Computed values

C6H4Cl2N2NiS (Pmma) by r2SCAN+rVV10 => density 2.28 g/cm³
Ir3Ta on amorphous Al2O3 by r²SCAN (remark: a learned potential made the glass; this method failed a lab check: effective work function on HfO₂) => effective work function 4.76 eV
S3SeY4 (P63/mmc) by r²SCAN => resistivity times mean free path along worst axis 58.4 ×10⁻¹⁶ Ω m²
C32H34Cl4O6W2 (P-1) by r2SCAN+rVV10 => mean Bader basin volume (W) 12.9 Å³, mean Bader basin volume (H) 6.6 Å³, mean Bader basin volume (C) 10.2 Å³, mean Bader basin volume (O) 19.5 Å³, mean Bader basin volume (Cl) 33.3 Å³